DFT results

optB88-vdW gives calcite-type FeCO3 a volume of the conventional unit cell (hexagonal axes, Z = 6) of 291.0 Å³ and a volume per atom of 9.700 Å³.

r2SCAN predicts that the Na-Sr-Hg-Bi compound NaSrHgBi (F-43m, #216) has a volume of the conventional unit cell (16 atoms) of 492.1 Å³ and a volume per atom of 30.75 Å³.

r2SCAN-L gives the Y-Pt-Sn compound YPt2Sn (Fm-3m, #225) a volume of the conventional unit cell (Z = 4) of 316.5 Å³.

r2SCAN predicts that 2H-PbI2 (P-3m1) has a volume of the conventional unit cell of 135.6 Å³ and a number of formula units Z of 1.

r2SCAN predicts that Ta3RhPt2 (P4/mmm) has a volume of the conventional unit cell of 95.70 Å³ and a number of formula units Z of 1.

PET-OMAD-S (machine-learned potential) predicts that orthorhombic ZnCl2 has a volume of the conventional unit cell of 307.4 Å³ and a number of formula units Z of 4.

SevenNet-0 (machine-learned potential) gives ZrPtSi (P4222) a volume of the conventional unit cell (12 atoms) of 233.1 Å³.

MACE-MPA-0 (machine-learned potential) gives In3AlP2SbAs (Cm, #8) a volume of the conventional unit cell (16 atoms) of 445.2 Å³.

PBEsol gives the Co-Ni-Al compound Co2NiAl3 (P4/mmm, #123) a volume of the conventional unit cell (Z = 1) of 68.51 Å³ and a volume per atom of 11.42 Å³.

HSE06 predicts that HgCd4SSe4 (R3m, #160) has a volume of the conventional unit cell (hexagonal axes) of 850.8 Å³ and a number of formula units Z of 3.

PET-OMat-S (machine-learned potential) predicts that 1T-PdSe2 has a volume of the conventional unit cell (Z = 1) of 62.09 Å³.

r2SCAN gives the Li-Rh-In compound Li2RhIn (F-43m, #216) a volume of the conventional unit cell of 246.7 Å³, a number of atoms in the cell of 16 and a volume per atom of 15.42 Å³.